Calculated properties

| Formula | Space group | Method | Result |
|---|---|---|---|
| KSbF6 | Cmcm | DFT (PBE) | conventional cell volume (Z = 4) 879.0 Å³ |
| W4Te7S | Cm, monoclinic | rev-vdW-DF2 | volume of the conventional unit cell 590.7 Å³; number of formula units Z 2; volume per atom 24.61 Å³ |
| AgCu3Ge4O12 | P2/m, monoclinic | DFT (r2SCAN) | unit cell volume (Z = 1) 252.8 Å³ |
| Pd2ZnSi2 | C2/m, monoclinic | PET-OMAD-S (machine-learned potential) | unit cell volume 157.3 Å³; number of atoms in the cell 10; volume per atom 15.73 Å³ |